Simulation summary

r2SCAN+rVV10 predicts that SrYInBr₆ in P3̄1c, #163 has an electrons per atom (filled shells, Y 4d) of 1.7, an electrons per atom (filled shells, In 5s) of 2.0, a band centre from the valence band top (filled shells, In 5s) of -2.26 eV, an electrons per atom (filled shells, In 5p) of 0.8, an electrons per atom (filled shells, Br 4p) of 5.5 and a band centre from the valence band top (filled shells, Br 4p) of -2.47 eV.
r2SCAN+rVV10 gives CsMnSb in P4/nmm an electrons per atom (filled shells, Cs 5p) of 5.9, a band centre from the valence band top (filled shells, Cs 5p) of -9.81 eV, an electrons per atom (filled shells, Mn 3d) of 5.4, a band centre from the valence band top (filled shells, Mn 3d) of -3.14 eV, an electrons per atom (filled shells, Sb 5s) of 1.7 and a band centre from the valence band top (filled shells, Sb 5s) of -8.74 eV.
r2SCAN+rVV10 gives C₁₀H₂₀Br₂GeS₄ in P2/c, #13 an electrons per atom (filled shells, Ge 4s) of 1.9, a band centre from the valence band top (filled shells, Ge 4s) of -6.33 eV, an electrons per atom (filled shells, Ge 4p) of 1.8, an electrons per atom (filled shells, C 2p) of 3.2, an electrons per atom (filled shells, H 1s) of 0.7 and a band centre from the valence band top (filled shells, H 1s) of -5.89 eV.
r2SCAN gives Sr₂Pt₄InAs₃ in P4̄m2, #115 an electrons per atom (filled shells, As 4s) of 1.7, a band centre from the Fermi level (filled shells, As 4s) of -11.73 eV, an electrons per atom (filled shells, As 4p) of 3.7 and a band centre from the Fermi level (filled shells, As 4p) of -4.32 eV.
r2SCAN gives Ta₅Si₃N in P6₃/mcm, #193 an electrons per atom (filled shells, Ta 5d) of 4.1, a band centre from the Fermi level (filled shells, Ta 5d) of -3.46 eV, an electrons per atom (filled shells, Si 3p) of 2.9, a band centre from the Fermi level (filled shells, Si 3p) of -4.40 eV, an electrons per atom (filled shells, N 2p) of 4.1 and a band centre from the Fermi level (filled shells, N 2p) of -6.33 eV.
r2SCAN gives YHf₃Rh₄ in R3̄m, #166 an electrons per atom (filled shells, Y 4d) of 2.0, a band centre from the Fermi level (filled shells, Y 4d) of -2.07 eV, an electrons per atom (filled shells, Hf 5d) of 2.8, a band centre from the Fermi level (filled shells, Hf 5d) of -2.96 eV, an electrons per atom (filled shells, Rh 4d) of 8.3 and a band centre from the Fermi level (filled shells, Rh 4d) of -2.96 eV.
r2SCAN predicts that NaHgRhF₆ in P3̄1c, #163 has an electrons per atom (filled shells, Hg 5d) of 9.9, a band centre from the valence band top (filled shells, Hg 5d) of -5.24 eV, an electrons per atom (filled shells, Rh 4d) of 7.0, a band centre from the valence band top (filled shells, Rh 4d) of -1.76 eV, an electrons per atom (filled shells, F 2p) of 5.6 and a band centre from the valence band top (filled shells, F 2p) of -4.20 eV.
r2SCAN+rVV10 gives Sr3CrAs3 in Cmce an electrons per atom (filled shells, Cr 3d) of 4.9, a band centre from the valence band top (filled shells, Cr 3d) of -2.08 eV, an electrons per atom (filled shells, As 4s) of 1.7, a band centre from the valence band top (filled shells, As 4s) of -10.05 eV, an electrons per atom (filled shells, As 4p) of 4.6 and a band centre from the valence band top (filled shells, As 4p) of -1.93 eV.
r2SCAN+U gives Fr2KMn2F7 in I4/mmm an electrons per atom (filled shells, K 3p) of 6.0, a band centre from the valence band top (filled shells, K 3p) of -12.39 eV, an electrons per atom (filled shells, Mn 3d) of 5.1, a band centre from the valence band top (filled shells, Mn 3d) of -1.68 eV, an electrons per atom (filled shells, F 2p) of 5.8 and a band centre from the valence band top (filled shells, F 2p) of -3.79 eV.
r2SCAN+rVV10 predicts that C₁₄H₁₈N₂OS in P1̄, #2 has an electrons per atom (filled shells, N 2p) of 3.7, a band centre from the valence band top (filled shells, N 2p) of -6.32 eV, an electrons per atom (filled shells, S 3p) of 4.4 and a band centre from the valence band top (filled shells, S 3p) of -1.27 eV.
r2SCAN+rVV10 gives C₇H₆AgF₃N₄O₃S in P2₁, #4 an electrons per atom (filled shells, Ag 4d) of 9.8, a band centre from the valence band top (filled shells, Ag 4d) of -2.12 eV, an electrons per atom (filled shells, C 2p) of 2.6, a band centre from the valence band top (filled shells, C 2p) of -5.67 eV, an electrons per atom (filled shells, O 2p) of 4.8 and a band centre from the valence band top (filled shells, O 2p) of -3.90 eV.
r2SCAN+rVV10 gives C₁₄H₁₅FN₂O₂S in P1̄, #2 an electrons per atom (filled shells, N 2p) of 3.6, a band centre from the valence band top (filled shells, N 2p) of -5.90 eV, an electrons per atom (filled shells, S 3p) of 4.4, a band centre from the valence band top (filled shells, S 3p) of -1.19 eV, an electrons per atom (filled shells, F 2p) of 5.2 and a band centre from the valence band top (filled shells, F 2p) of -6.12 eV.
r2SCAN predicts that Sc₃Ru₃SiAs₂ in P6̄2m, #189 has an electrons per atom (filled shells, Sc 3d) of 1.9, a band centre from the Fermi level (filled shells, Sc 3d) of -2.74 eV, an electrons per atom (filled shells, Ru 4d) of 7.5, a band centre from the Fermi level (filled shells, Ru 4d) of -2.55 eV, an electrons per atom (filled shells, Si 3p) of 2.8 and a band centre from the Fermi level (filled shells, Si 3p) of -4.16 eV.
r2SCAN+rVV10 gives C₁₁H₁₁NO₅Zn in P2₁, #4 an electrons per atom (filled shells, C 2p) of 2.7, a band centre from the valence band top (filled shells, C 2p) of -4.51 eV, an electrons per atom (filled shells, O 2p) of 4.8 and a band centre from the valence band top (filled shells, O 2p) of -3.07 eV.
r2SCAN gives CeNiGa in P6̄2m, #189 an electrons per atom (filled shells, Ce 5d) of 2.6, a band centre from the Fermi level (filled shells, Ce 5d) of -2.46 eV, an electrons per atom (filled shells, Ce 4f) of 1.1, a band centre from the Fermi level (filled shells, Ce 4f) of -0.88 eV, an electrons per atom (filled shells, Ni 3d) of 8.8 and a band centre from the Fermi level (filled shells, Ni 3d) of -2.23 eV.
r2SCAN+rVV10 predicts that C14H17N5OS2Zn in P-1 has an electrons per atom (filled shells, N 2p) of 3.7, a band centre from the valence band top (filled shells, N 2p) of -4.14 eV, an electrons per atom (filled shells, H 1s) of 0.7, a band centre from the valence band top (filled shells, H 1s) of -5.65 eV, an electrons per atom (filled shells, S 3p) of 4.3 and a band centre from the valence band top (filled shells, S 3p) of -1.55 eV.
r2SCAN predicts that BaYSn₂ in P4/mmm, #123 has an electrons per atom (filled shells, Sn 5p) of 3.2 and a band centre from the Fermi level (filled shells, Sn 5p) of -2.07 eV.
r2SCAN predicts that ScTiRuRh in P4mm has an electrons per atom (filled shells, Rh 4d) of 8.4 and a band centre from the Fermi level (filled shells, Rh 4d) of -3.26 eV.
r2SCAN+rVV10 predicts that Ag₂Br₃Cl in Pm, #6 has an electrons per atom (filled shells, Ag 4d) of 9.6, a band centre from the Fermi level (filled shells, Ag 4d) of -3.59 eV, an electrons per atom (filled shells, Br 4p) of 5.3, a band centre from the Fermi level (filled shells, Br 4p) of -2.58 eV, an electrons per atom (filled shells, Cl 3p) of 5.5 and a band centre from the Fermi level (filled shells, Cl 3p) of -2.86 eV.
r2SCAN predicts that Cu₂AuGa in P4/mmm, #123 has an electrons per atom (filled shells, Cu 3d) of 9.8, a band centre from the Fermi level (filled shells, Cu 3d) of -3.13 eV, an electrons per atom (filled shells, Au 5d) of 9.6, a band centre from the Fermi level (filled shells, Au 5d) of -5.54 eV, an electrons per atom (filled shells, Ga 4s) of 1.4 and a band centre from the Fermi level (filled shells, Ga 4s) of -7.11 eV.
r2SCAN+rVV10 gives Ba6PSe2I3 in C2/m an electrons per atom (filled shells, Ba 5p) of 6.0, a band centre from the Fermi level (filled shells, Ba 5p) of -14.81 eV, an electrons per atom (filled shells, P 3p) of 5.0, a band centre from the Fermi level (filled shells, P 3p) of -2.31 eV, an electrons per atom (filled shells, Se 4p) of 5.4 and a band centre from the Fermi level (filled shells, Se 4p) of -3.85 eV.
r2SCAN predicts that TaMn3 in P3m1 has an electrons per atom (filled shells, Ta 5d) of 4.2, a band centre from the Fermi level (filled shells, Ta 5d) of -2.26 eV, an electrons per atom (filled shells, Mn 3d) of 5.7 and a band centre from the Fermi level (filled shells, Mn 3d) of -2.80 eV.
r2SCAN gives Ti3MoN4 in Pm-3m an electrons per atom (filled shells, Ti 3d) of 2.5, a band centre from the Fermi level (filled shells, Ti 3d) of -4.04 eV, an electrons per atom (filled shells, Mo 4d) of 4.5, a band centre from the Fermi level (filled shells, Mo 4d) of -4.25 eV, an electrons per atom (filled shells, N 2p) of 4.2 and a band centre from the Fermi level (filled shells, N 2p) of -5.87 eV.
r2SCAN gives BaPt₂Au₄ in I4/mmm, #139 an electrons per atom (filled shells, Ba 5p) of 6.0, a band centre from the Fermi level (filled shells, Ba 5p) of -13.08 eV, an electrons per atom (filled shells, Pt 5d) of 9.2, a band centre from the Fermi level (filled shells, Pt 5d) of -2.33 eV, an electrons per atom (filled shells, Au 5d) of 9.7 and a band centre from the Fermi level (filled shells, Au 5d) of -4.17 eV.
r2SCAN predicts that NbNi₁₅Sn₄ in P4/mmm, #123 has an electrons per atom (filled shells, Sn 5p) of 3.0 and a band centre from the Fermi level (filled shells, Sn 5p) of -4.70 eV.
r2SCAN predicts that Nb₃Fe₄B₇ in Cmcm, #63 has an electrons per atom (filled shells, Nb 4d) of 4.1, a band centre from the Fermi level (filled shells, Nb 4d) of -3.66 eV, an electrons per atom (filled shells, Fe 3d) of 6.8, a band centre from the Fermi level (filled shells, Fe 3d) of -2.75 eV, an electrons per atom (filled shells, B 2p) of 2.6 and a band centre from the Fermi level (filled shells, B 2p) of -5.06 eV.
r2SCAN gives Ba₃LaTc₂O₉ in P6₃/mmc, #194 an electrons per atom (filled shells, Tc 4d) of 4.6, a band centre from the Fermi level (filled shells, Tc 4d) of -4.22 eV, an electrons per atom (filled shells, O 2p) of 4.9 and a band centre from the Fermi level (filled shells, O 2p) of -3.47 eV.
r2SCAN gives Tl₂Se₃O₇ in P1̄, #2 an electrons per atom (filled shells, Tl 6s) of 1.9, a band centre from the valence band top (filled shells, Tl 6s) of -2.46 eV, an electrons per atom (filled shells, Tl 6p) of 0.6, a band centre from the valence band top (filled shells, Tl 6p) of -2.56 eV, an electrons per atom (filled shells, Se 4p) of 2.1 and a band centre from the valence band top (filled shells, Se 4p) of -4.83 eV.
r2SCAN gives Cd₄B₆O₁₃ in I4̄3m, #217 an electrons per atom (filled shells, Cd 4d) of 9.9, a band centre from the valence band top (filled shells, Cd 4d) of -6.12 eV, an electrons per atom (filled shells, B 2p) of 1.1, a band centre from the valence band top (filled shells, B 2p) of -5.74 eV, an electrons per atom (filled shells, O 2p) of 5.0 and a band centre from the valence band top (filled shells, O 2p) of -2.98 eV.
r2SCAN+rVV10 gives Cd₂TeSe in P3m1, #156 an electrons per atom (filled shells, Cd 4d) of 10, a band centre from the valence band top (filled shells, Cd 4d) of -8.35 eV, an electrons per atom (filled shells, Te 5s) of 1.9, a band centre from the valence band top (filled shells, Te 5s) of -10.80 eV, an electrons per atom (filled shells, Te 5p) of 5.1 and a band centre from the valence band top (filled shells, Te 5p) of -1.99 eV.
r2SCAN+rVV10 predicts that Cs₂HgZn₂Cl₆ in P1̄, #2 has an electrons per atom (filled shells, Cl 3p) of 5.7 and a band centre from the valence band top (filled shells, Cl 3p) of -2.01 eV.
r2SCAN predicts that SrAgPoF in P4/nmm, #129 has an electrons per atom (filled shells, Ag 4d) of 9.9, a band centre from the valence band top (filled shells, Ag 4d) of -4.11 eV, an electrons per atom (filled shells, Po 6p) of 5.1, a band centre from the valence band top (filled shells, Po 6p) of -2.22 eV, an electrons per atom (filled shells, F 2p) of 5.8 and a band centre from the valence band top (filled shells, F 2p) of -6.21 eV.